First-principles data

formula & symmetry & system & functional & calculated smallest direct gap from G₀W₀, neglecting the electron–hole interaction [eV] \\
\hline
tetragonal zirconium titanium oxide ZrTi₃O₈ & I-42d, tetragonal & gap: G0W0 & G0W0 from r²SCAN & 4.16 \\